Sr₃AlTi₂O₉ [P-3m1]; r2SCAN; CIELAB lightness L*: 41; CIELAB red-green coordinate a*: -1; CIELAB b*: -6; colour coordinate C* (CIELAB): 6
Rb₂Pu₂Br₇ [Cmmm]; HSE06; calculated Eg (one spin channel): 4.96 eV
2H-SnS2 [P-3m1], Al on Sn's site, in the growth that favours it most; r²SCAN+rVV10 with HSE06 band edges; formation energy at the VBM for charge state -1: 1.87 eV
Na₄CeO₄ [C2/m]; r²SCAN + SOC; valence-band spin-splitting energy: 0.00 meV; valence-band spin-splitting coefficient α: 0.00 eV Å; energy separation of the spin-split conduction bands: 0.00 meV; spin-splitting strength α in the conduction band: 0.00 eV Å
YAsS [Pnma]; r2SCAN; root-mean-square displacement of yttrium atoms along a at 298 K: 0.080 Å; RMS atomic displacement (Y, b axis, 298 K): 0.072 Å; r.m.s. amplitude of thermal vibration of Y along the c-axis at T = 298 K: 0.073 Å; root-mean-square displacement of arsenic atoms along a at 298 K: 0.081 Å; RMS atomic displacement (As, b axis, 298 K): 0.079 Å; r.m.s. amplitude of thermal vibration of As along the c-axis at T = 298 K: 0.078 Å
CsRb₂AgF₆ [P2₁/c]; r2SCAN; minimum silver–fluorine bond distance d_min: 2.08 Å; minimum rubidium–fluorine bond distance d_min: 2.76 Å; minimum cesium–fluorine bond distance d_min: 2.82 Å
Sc₄C [P-3m1]; r2SCAN; bulk resistivity times mean free path along the axis where the product is largest: 294 ×10⁻¹⁶ Ω m²; spin polarisation of the current: -25 %
MgRhIr2 [Imm2]; r2SCAN; minimum magnesium–iridium bond distance d_min: 2.67 Å; minimum magnesium–rhodium bond distance d_min: 2.67 Å
NaLiPuCl₆ [P-31c]; r²SCAN+U; energy above the convex hull: 0.0 meV per atom; theoretical density: 3.46 g/cc
TiHf₂VO₈ [C222], (100) biaxial strain, ε = +1%; HSE12; largest single-site spin moment (m_max): 0.882 μB
orthorhombic perovskite YScO₃(100)/half-Heusler YNiSb(110) interface; r²SCAN+rVV10; work of separation: 1.23 J/m²; shortest nearest-neighbour distance across the interface: 2.06 Å; dipole-induced potential shift at the interface: -0.53 eV
Rh5Zn6Ga [Immm]; r2SCAN; mean Bader basin volume V_Bader of Rh: 16.7 Å^3; mean Bader basin volume V_Bader of Zn: 10.9 Å^3; mean Bader basin volume V_Bader of Ga: 13.6 Å^3